Simulation summary

* C15H15BrO3 [P2_1]: r2SCAN+rVV10 formation energy relative to the convex hull 192 meV per atom, atomisation energy per atom 4.93 eV/atom, mass per unit volume 1.65 g/cc
* CuSr2O2Br [R-3m]: BSE on r2SCAN linear dichroism in O K-edge XAS 1.60 Mb, Bethe-Salpeter exciton binding energy Eb of the first O 1s absorption peak 1.4 eV
* VZrCa2O6 [C2/m]: r2SCAN+U modulus of rigidity 87.7 GPa, Young modulus 226 GPa, Poisson's ratio σ 0.29, mass per unit volume 4.43 g/cc, inverse volume compressibility 177 GPa, universal anisotropy index A^U 0.30
* MnSc2GeSi [C2/m]: r2SCAN n(Ge 4p) per atom summed over filled states 3.3, DOS-weighted average of E − EF over occupied Ge 4p states -2.94 eV, n(Si 3p) per atom summed over filled states 3.3, DOS-weighted average of E − EF over occupied Si 3p states -3.43 eV
* WTeSe/MoTe2 heterobilayer: r2SCAN+rVV10 with HSE06 band edges (remark: this method failed a lab check: barrier for holes) VBO (MoTe2 relative to WTeSe) 0.279 eV
* Th4PSe4 [C2/m]: r2SCAN+rVV10 V/N 28 Å^3/atom
* RhSbSe [Pmn2_1]: r2SCAN reflectivity at 450 nm 51 %, reflectivity at 550 nm 49 %, reflectivity at 633 nm 49 %, reflectivity at 650 nm 49 %
* manganese perrhenate [P-3m1], ε_biax = +0.5% in the (0001) plane: PBEsol (remark: not the ground state) net magnetization 0.5 μ_B/atom
* Al3Ni2CoZr2Hf [Amm2]: r2SCAN calculated band gap 0.0 eV
* Zn9Pd2Ca [I4_1/amd]: r2SCAN electric field gradient (EFG) Vzz at calcium nuclei 0.06 ×10²¹ V/m², asymmetry parameter η of the Ca EFG tensor 0.00, Ca quadrupolar coupling magnitude 0.055 MHz, highest Ca NQR frequency 0.012 MHz, electric field gradient (EFG) Vzz at palladium nuclei -3.71 ×10²¹ V/m², asymmetry parameter η of the Pd EFG tensor 0.83
* AlRh5Mn2B2 [P4/mbm]: r2SCAN Mn 3d projected DOS at the Fermi level (states/eV per Mn atom) 0.18, Rh 4d projected DOS at the Fermi level (states/eV per Rh atom) 0.32, Al 3p projected DOS at the Fermi level (states/eV per Al atom) 0.19, B 2p projected DOS at the Fermi level (states/eV per B atom) 0.14
* SnPbH2Cl8 [C2/m]: r2SCAN+rVV10 ΔE(VB1–VB2) 0.08 eV